Calculated properties

Crystal; Theory; Result
Pm-3m PrHg(110) on Fd-3m Ag2MoO4(110); r²SCAN+rVV10; "minimum atom–atom distance between film and substrate 2.34 Å; potential step due to the interface dipole -1.25 eV"
InSe(0001) [P63/mmc] covered by TaN(10-10) [P-6m2]; r²SCAN+rVV10; "minimum atom–atom distance between film and substrate 3.26 Å; potential step due to the interface dipole 0.03 eV"
AgI(110) [F-43m] covered by TmAu(100) [Pm-3m]; r²SCAN+rVV10; "minimum atom–atom distance between film and substrate 2.87 Å; potential step due to the interface dipole -1.05 eV"
Pm-3m ScAl3(111) on Pbca HfO2(011); r²SCAN+rVV10; "minimum atom–atom distance between film and substrate 1.87 Å; potential step due to the interface dipole 1.12 eV"
YRh2(110) [Fd-3m] covered by NbAs(001) [I41md], lattice match 4; r²SCAN+rVV10; minimum atom–atom distance between film and substrate 2.35 Å
SiC2N4(111) [Pn-3m] covered by B6O(0001) [R-3m]; r²SCAN+rVV10; minimum atom–atom distance between film and substrate 1.45 Å
Pnnm Pd2B(101) on Fd-3m ZnGa2O4(111); r²SCAN+rVV10; "minimum atom–atom distance between film and substrate 2.15 Å; potential step due to the interface dipole 1.26 eV"
Cs2ZrCl6(110) [Fm-3m] covered by BiAlO3(11-20) [R3c]; r²SCAN+rVV10; minimum atom–atom distance between film and substrate 1.96 Å